Calculations on WTa3 (space group Cmmm) with r²SCAN yield a plasma energy ħω_p of 7.31 eV, a square root of the mean-square Fermi velocity of 6.02 ×10⁵ m/s, a product of electrical resistivity ρ and carrier mean free path λ of 6.03 ×10⁻¹⁶ Ω m², a ħω_p,min of 6.79 eV, a maximum plasma frequency of 8.17 eV and a product of resistivity and electron mean free path along the most favourable axis of 4.79 ×10⁻¹⁶ Ω m².